Ca1 Co1 O2 (space group P-42_1m, #113)
functional: r²SCAN+U
magnetic moment: 0.00 μB per formula unit

F6 Na1 Sc1 Tl2 (space group Fm-3m, #225)
functional: r2SCAN meta-GGA
magnetic moment: 0.00 μB per formula unit

O4 Ta1 Ti1 (space group Cmmm, #65)
functional: DFT (PBEsol)
magnetic moment: 0.54 μB per formula unit

F5 Mn2 Tl1 (space group Cmmm, #65)
functional: r²SCAN+U
magnetic moment: 0.00 μB per formula unit

Br3 Rb1 Ti1 (space group P6_3/mmc, #194)
functional: DFT-LDA
remark: other calculations of this phase find no net moment
magnetic moment: 1.24 μB per formula unit

Al2 C2 Dy1 (space group P-3m1, #164)
functional: r2SCAN meta-GGA
remark: 4f moments left out
magnetic moment: 0.00 μB per formula unit

Ac2 Cu1 Ni1 O6 (space group Fm-3m, #225)
functional: r²SCAN+U
magnetic moment: 0.99 μB per formula unit

As1 Ir1 La2 (space group Fm-3m, #225)
functional: r²SCAN+rVV10
magnetic moment: 0.00 μB per formula unit

Al1 Cl4 Hg1 Li1 (space group I-4, #82)
functional: HSEsol
magnetic moment: 0.00 μB per formula unit

Na2NiRuAs2 (space group P4/nmm)
functional: r2SCAN meta-GGA
magnetic moment: 0.00 μB per formula unit

La6YCd (space group P-6)
functional: r2SCAN meta-GGA
magnetic moment: 0.00 μB per formula unit

Au2 Cu5 Mn1 (space group I4/mmm, #139)
functional: r2SCAN meta-GGA
magnetic moment: 0.00 μB per formula unit

B1 Hf4 N3 (space group Pm-3m, #221)
functional: DFT (PBEsol)
magnetic moment: 0.00 μB per formula unit

C4 Cr1 Si1 Ti2 (space group P3m1, #156)
functional: r2SCAN meta-GGA
remark: another spin order may be lower
magnetic moment: 2.0 μB per formula unit

Na2 Se4 Sn1 Zn1 (space group I-42m, #121)
functional: r2SCAN meta-GGA
magnetic moment: 0.00 μB per formula unit

Fe1 Mo5 V6 (space group Immm, #71)
functional: r2SCAN meta-GGA
magnetic moment: 0.49 μB per formula unit

Bi1 Cu1 Fe2 Pb1 S6 (space group Cm, #8)
functional: r2SCAN meta-GGA
magnetic moment: 0.00 μB per formula unit

Fe1 In1 Mn6 O2 (space group Fm-3m, #225)
functional: HSE06 hybrid DFT
remark: another spin order may be lower
magnetic moment: 27.17 μB per formula unit

La1 O4 V1 (space group I4_1/a, #88)
functional: r²SCAN+rVV10
magnetic moment: 0.00 μB per formula unit

Co3 Ge1 (space group Pm-3m, #221)
functional: WC
magnetic moment: 3.09 μB per formula unit

Hf1 N5 Ti3 (space group Cm, #8)
functional: r2SCAN meta-GGA
magnetic moment: 0.00 μB per formula unit

Ca1 N3 Nd3 O1 (space group P4/mmm, #123)
functional: DFT (PBE)
remark: 4f moments left out
magnetic moment: 0.00 μB per formula unit

Ba7 Hf1 O21 Ti6 (space group R3, #146)
functional: r2SCAN meta-GGA
magnetic moment: 0.00 μB per formula unit

Fe1 Hg1 Pt2 (space group P4/mmm, #123)
functional: HISS
remark: other calculations of this phase find no net moment
magnetic moment: 4.16 μB per formula unit